We ran r²SCAN with HSE06 band edges on a niobium interstitial in Cu1 Nb1 O3 in #12 (remark: further charges may be stable) and found that its unpaired electrons (charge +5) is 0.00, its unpaired electrons (charge +4) is 1, its unpaired electrons (charge +3) is 0.00, its unpaired electrons (charge +2) is 1 and its unpaired electrons (charge +1) is 0.00.